[r2SCAN+rVV10] K2AgAuI4 (space group Fmm2): unit cell volume = 1213 Å³, number of formula units Z = 4